DFT results

Task: estimate the GGA-PBEsol result for Ir$_{4}$Bi$_{4}$Te$_{3}$S (R3).
Answer: conventional cell volume (hexagonal axes, 36 atoms) 800.4 Å³

Q: What does r2SCAN meta-GGA give for CsAuC$_{2}$N$_{2}$ (R-3)?
A: The conventional cell volume (hexagonal axes) is 1542 Å³, the number of formula units Z is 9 and the volume per atom is 28.55 Å³.

Task: estimate the PET-MAD-S 1.6 (machine-learned potential) result for Ti$_{2}$SiGe (P2/m).
Answer: conventional cell volume 60.72 Å³ and number of formula units Z 1

Task: estimate the GGA-PBE result for In$_{2}$GaAl$_{3}$P$_{2}$N$_{4}$ (P1).
Answer: conventional cell volume 181.9 Å³, number of formula units Z 1 and volume per atom 15.16 Å³

Task: estimate the r2SCAN meta-GGA result for BaPtIn$_{2}$ (Cmcm).
Answer: conventional cell volume (Z = 4) 433.3 Å³ and volume per atom 27.08 Å³

Q: What does MACE-MPA-0 (machine-learned potential) give for Pb$_{2}$TiSnO$_{6}$ (P4mm)?
A: The conventional cell volume is 135.7 Å³ and the number of formula units Z is 1.

Q: What does GGA-PBEsol give for ordered W$_{0.5}$Mo$_{0.5}$O$_{3}$ (Cmcm)?
A: The conventional cell volume is 445.6 Å³ and the number of atoms in the cell is 32.

Q: What does GGA-PBEsol give for rock salt HfN (Fm-3m) (remark: doubtful)?
A: The conventional cell volume is 90.96 Å³ and the number of formula units Z is 4.

Task: estimate the TM result for VRuSi (I4mm).
Answer: conventional cell volume 76.05 Å³, number of formula units Z 2 and volume per atom 12.67 Å³

Task: estimate the r²SCAN+rVV10 result for CsNb$_{16}$Si$_{4}$Te$_{16}$ (C2/m).
Answer: conventional cell volume 1990 Å³ and number of atoms in the cell 74

Q: What does Stillinger-Weber (force field) give for Cd$_{2}$TeS (P-4m2)?
A: The conventional cell volume is 116.5 Å³ and the number of formula units Z is 1.

Task: estimate the EAM (force field) result for PdAg (P-6m2).
Answer: conventional cell volume 31.55 Å³ and number of atoms in the cell 2

Task: estimate the r2SCAN meta-GGA result for Na$_{6}$SbF$_{12}$ (R-3).
Answer: conventional cell volume (hexagonal axes, Z = 3) 817.9 Å³

Task: estimate the DFT-LDA result for PtSn4 (Ccce).
Answer: conventional cell volume (Z = 4) 458.6 Å³

Q: What does HSE06 hybrid DFT give for MnZn$_{5}$ (Cmmm)?
A: The conventional cell volume is 180.8 Å³ and the number of atoms in the cell is 12.

Task: estimate the r2SCAN meta-GGA result for Rb$_{3}$GaTe$_{3}$ (P6$_{3}$/m).
Answer: conventional cell volume 699.2 Å³ and number of atoms in the cell 14